DFT results

| compound | case | method | energy depth of the deepest C-related level [eV] | acceptor level above the VBM [eV] |
|---|---|---|---|---|
| h-boron nitride | C atom occupying a N lattice site (CN) | r²SCAN+rVV10, against HSE06's band edges | 2.54 | 2.54 |